Calculated properties

We ran HSEsol on Fr2HfCl6 in #225 and found that its net magnetic moment is 0.00 μB/formula unit. When MgMn3SeSTe2 in Pm is calculated with HLE17 (remark: not the ground state), the net magnetic moment is 15.00 μB/formula unit. We ran DFT (r2SCAN) on Mg2Zr in #129 (remark: the magnetic order is undecided) and found that its net magnetic moment is 0.13 μB/formula unit. We ran DFT (r2SCAN) on SrCuS2O6 in #14 (remark: the magnetic order is undecided) and found that its net magnetic moment is 1.0 μB/formula unit. When La4CuAl3O12 in #2 is calculated with DFT (r2SCAN), the net magnetic moment is 0.00 μB/formula unit. When tetrataenite (NiFe) is calculated with DFT (r2SCAN), the net magnetic moment is 3.48 μB/formula unit. When ScZrAl2 in #65 is calculated with DFT (r2SCAN), the net magnetic moment is 0.00 μB/formula unit. When CsLiUTe3 in #63 is calculated with r²SCAN+rVV10, the net magnetic moment is 2.00 μB/formula unit. When Ba2AmWO6 in #12 is calculated with r²SCAN+U, the net magnetic moment is 0.00 μB/formula unit. We ran DFT (r2SCAN) on Rb2Al(IO3)6 in #148 and found that its net magnetic moment is 0.72 μB/formula unit. We ran DFT (r2SCAN) on MgPd2Zn in #139 and found that its net magnetic moment is 0.00 μB/formula unit. We ran DFT (r2SCAN) on Ca2MnTaO6 in P21/m and found that its net magnetic moment is 0.00 μB/formula unit. When NaPbLaF6 in #143 is calculated with r²SCAN+rVV10, the net magnetic moment is 0.00 μB/formula unit. We ran DFT (r2SCAN) on W2FeB2 in Immm and found that its net magnetic moment is 0.00 μB/formula unit. When VFeCo4Ga2 in #166 is calculated with DFT (r2SCAN) (remark: the magnetic order is undecided), the net magnetic moment is 0.00 μB/formula unit. We ran DFT (r2SCAN) on Sc2RuPt in #225 and found that its net magnetic moment is 0.00 μB/formula unit.